First-principles data

At the HSE06 without dispersion (on r2SCAN+rVV10's structures) level, BiCoC₃O₃ (I4₁/amd, No. 141) (scheme: MBD-FI, parts: molecules) shows a lattice energy in HSE06 without a dispersion term of -46.6 kJ/mol.